r²SCAN with independent particles and HSE06's gap, at long wavelengths predicts that Ba2MgH6 [P-3m1] has an independent-particle birefringence Δn in the long-wavelength limit of 0.023 and a static refractive index in the independent-particle approximation of 2.05.
r2SCAN predicts that Cu4GeP8 [I41/a, tetragonal] has a ΔE(VB1–VB2) of 0.00 eV.
r²SCAN+rVV10 predicts that Rb2Pu2Br7 [Cmmm, orthorhombic] has a magnetization of 0.32 T and a spin polarization at EF of 100 %.
r2SCAN gives Ru6ZnP4 [P-6m2, hexagonal] a DOS at the Fermi level of 0.43 per eV per atom.
r2SCAN predicts that EuY2UN4 [P21/m, monoclinic] has a U–N nearest-neighbor distance of 2.23 Å, an Y–N nearest-neighbor distance of 2.45 Å and a Eu–N nearest-neighbor distance of 2.47 Å.
r²SCAN with HSE06 band edges gives the point defect H_i in YCuSe2 [P2/m, monoclinic] (remark: further charges may be stable) an ε(−/+) − Ev of 0.84 eV and an Ec − ε(−/+) of 0.77 eV.
MACE-MPA-0 (machine-learned potential) predicts that Ti8N3O2 [C2/m, monoclinic] has a polycrystalline shear modulus in the Voigt-Reuss-Hill approximation of 77.43 GPa, a VRH Young's modulus of 202.3 GPa, a νH of 0.306, a speed of sound (longitudinal, polycrystalline) of 7.389 km/s, a vt (polycrystal) of 3.905 km/s and a Debye temperature derived from elastic moduli of 575.9 K.
r²SCAN with spin–orbit coupling gives Rh2ZrIn [Fm-3m, cubic] a magnetization due to electron spin of 0.08 T.
r²SCAN+rVV10 predicts that RbUI6 [C2/m, monoclinic] has an absolute local spin moment on U including SOC of 1.30 Bohr magnetons.
G0W0+BSE gives potassium trichloride [R-3m, rhombohedral] an Eb^exc of the direct-exciton ground state of 3.659 eV and an E_opt (first bright exciton) of 4.885 eV.
r2SCAN gives SrZnOTe [Cmcm, orthorhombic] a calculated smallest direct band-gap energy Eg,dir of 2.06 eV.
r2SCAN predicts that a v_O-Li_Zn pair in IGZO [P2/m, monoclinic] (ordered arrangement of the alloy atoms) has a metastable ε(0/+) − Ev of 1.94 eV and a metastable acceptor ionization energy (−/0) of 1.87 eV.
r2SCAN gives Li13Sn5 [P-3m1, trigonal] an average net Bader charge per Li atom of 0.85 e and an average net Bader charge per Sn atom of -2.21 e.
r²SCAN+rVV10 shifted to the HSE06 gap predicts that C28H24HgN2O2S2 [P-1] has a refractive index extrapolated to infinite wavelength of 1.84, an ε_inf of 3.40, an optical constant n at 589 nm of 1.90, a double refraction at long wavelengths of 0.206, a birefringence at a wavelength of 589 nm of 0.240 and a νd of 20.
r²SCAN with HSE06's shift predicts that amorphous Sb38Ge20Te23Se19 (remark: a learned potential made the glass) has an index of refraction (n) for 1550 nm light of 4.861.
r2SCAN gives Ag2GeTeS2 [Imm2, orthorhombic] a ΔEf of -0.23 eV per atom.